Q: What does DFT (r2SCAN) give for monazite-type calcium sulphate?
A: The vibrational frequency with the highest IR intensity is 1123 cm^-1, the absolute infrared intensity of the most intense band is 786 km/mol, the ΣI_IR is 3637 km/mol and the highest polar LO phonon frequency is 1254 cm^-1.

Task: estimate the DFT (r2SCAN) result for Li3LaAs2 [P-3m1].
Answer: vibrational frequency with the highest IR intensity 197 cm^-1, absolute infrared intensity of the most intense band 1189 km/mol, ΣI_IR 2779 km/mol and highest polar LO phonon frequency 412 cm^-1